Calculated properties

Crystal & Symmetry & Theory & Largest shear piezoelectric strain constant [pC/N] \\
\hline
antifluorite Na$_2$S & Fm-3m & a symmetry test for piezoelectricity & 0.0 \\